Calculations on RbTlMoBr6 (P-31c) with r2SCAN+U+rVV10 shifted to the HSE06 gap yield a n∞ of 2.14, an electronic dielectric constant of 4.56, an index of refraction at 589 nm of 2.17, an optical anisotropy Δn in the long-wavelength limit of 0.213, an optical anisotropy Δn (589 nm) of 0.071 and a direct absorption edge (α = 1 μm⁻¹) of 1.38 eV.
Calculations on Fr2MoAgCl6 (Fm-3m) (on the lattice of Fr2MoAgBr6) with r2SCANh yield a magnetic moment of 0.30 Bohr magnetons per atom.
With r2SCAN+rVV10, we obtain for C26H28N4O10 (P-1) a ΔE_hull of 167 meV per atom, a cohesive energy per atom of 4.98 eV per atom and a density ρ of 1.53 g/cm^3.
With PBEsol, we obtain for Ag2OsO6 (P4_2/mnm) an average volume per atom of 11.9 Å³/atom.
With r²SCAN, we obtain for Ca3YZr2As6 (C2/m) an ωp of 2.64 eV, an rms electron group velocity at EF of 5.23 ×10⁵ m/s, a ρλ of 39.1 ×10⁻¹⁶ Ω m², a min. plasma freq. of 2.12 eV, a highest plasma frequency ωp in any direction of 2.87 eV and a resistivity–mean free path product along the best axis of 33.1 ×10⁻¹⁶ Ω m².
With r2SCAN shifted to the HSE06 gap, we obtain for K3CuH4 (Pmmn) a direct absorption edge (α = 1 μm⁻¹) of 3.51 eV, a theoretical absorption onset relative to the band gap of 0.08 eV, a direct absorption edge (α = 10 μm⁻¹) of 3.93 eV, an α_dir(589 nm) of 0.00 per μm and an ideal PCE at 0.5 μm absorber thickness (direct transitions only) of 1.2 %.
With r2SCAN+rVV10, we obtain for C24H30N6O6S2 (P-1) a ΔE_hull of 135 meV per atom, a cohesive energy per atom of 4.81 eV per atom and a density ρ of 1.48 g/cm^3.
With r2SCAN+rVV10 shifted to the HSE06 gap, we obtain for C2H7N11 (P-1) a refractive index (589 nm, 27° from c) of 1.46, a RI at 589 nm (vibration direction 27° from a) of 1.86 and a principal refractive index at 589 nm (56° from b) of 1.91.